tetragonal Mg₂ZnS₂Se (I4mm, #107) | OFR2 | conduction-band effective mass 0.43 m0
monoclinic CaSn₂O₅ (C2/c, #15) | PBEsol | conduction-band effective mass 0.29 m0